Ti4Mo [I4/m]; r2SCAN+rVV10; formation energy: -0.03 eV atom⁻¹
RbBiZn2Br8 [R-3]; r2SCAN+rVV10; absolute value of the nuclear quadrupole coupling constant of bismuth: 6.89 MHz; highest ν_NQR(Bi): 1.15 MHz; electric field gradient (EFG) V_zz at zinc nuclei: -4.46 ×10²¹ V/m²; asymmetry parameter of the electric field gradient at Zn: 0.00; absolute value of the nuclear quadrupole coupling constant of zinc: 13.2 MHz; highest ν_NQR(Zn): 3.95 MHz
Ga3Al2P2N3 [R3m]; PET-MAD-S 1.6 (machine-learned potential); lowest q = 0 optical phonon frequency ν_opt (minus sign if imaginary): 67.82 1/cm
Zr2Rh5GaB2 [P4/mbm]; r2SCAN; orbital-resolved DOS at E_F for Zr 4d (eV⁻¹ per Zr atom): 0.58; orbital-resolved DOS at E_F for Rh 4d (eV⁻¹ per Rh atom): 0.35; orbital-resolved DOS at E_F for Ga 4s (eV⁻¹ per Ga atom): 0.035; orbital-resolved DOS at E_F for Ga 4p (eV⁻¹ per Ga atom): 0.13; orbital-resolved DOS at E_F for B 2p (eV⁻¹ per B atom): 0.13
MnAl3 [I4/mmm]; PBEsol; plasma energy of the carriers of each spin: 2.4 eV; single-spin density of states at the Fermi energy: 0.19 per eV per atom; spin-resolved e–ph coupling parameter, either spin: 0.32; electron–phonon transport coupling constant λ_tr for carriers of either spin: 0.33
KEuPS4 [Pnma]; r2SCAN+rVV10 shifted to the HSE06 gap; calculated optical absorption onset relative to E_g: 0.11 eV; direct-transition absorption onset at α = 10 × 10⁴ cm⁻¹: 2.83 eV; direct contribution to the absorption coefficient at 589 nm: 0.00 per μm; theoretical maximum power conversion efficiency of a 0.5 μm thick solar cell from direct absorption: 15.1 %
CaZrGeO5 [C2/c]; HSE06; cell volume per atom: 13.5 Å3/atom
Fm-3m RbI(110) on Fdd2 Ag2O3(010); r2SCAN+rVV10; interfacial work of separation: 0.83 J/m²; d_min (film–substrate): 2.67 Å; potential step due to the interface dipole: -1.36 eV
Zr2GaC [R-3m]; PBEsol; lowest q = 0 optical phonon frequency ν_opt (minus sign if imaginary): 122.6 1/cm; e-ph resistivity at 300 K (I ∥ ab): 15.74 μΩ·cm; phonon-limited resistivity along the c axis at 300 K: 50.76 μΩ·cm; electron-phonon mass enhancement parameter λ: 0.320; electron mean free path at 300 K: 8.703 nm
ZrTi2Al4 [I4/mmm]; HSE06; DOS near E_F (about ±0.2 eV): 0.508 states/eV per atom; G_VRH: 79.08 GPa; Hill-averaged Young's modulus: 194.4 GPa; elastic constant C11: 212.7 GPa; elastic constant C12: 101.3 GPa; elastic constant C13: 60.00 GPa
Ti3SnO8 [P2]; r2SCAN; formation energy: -2.94 eV atom⁻¹
MgLiCuZn [F-43m]; HSE06; G_VRH: 18.43 GPa; Hill-averaged Young's modulus: 49.13 GPa; elastic constant C11: 54.74 GPa; elastic constant C12: 46.11 GPa; elastic constant C44: 42.94 GPa; Poisson's ratio ν_H in the Hill approximation: 0.333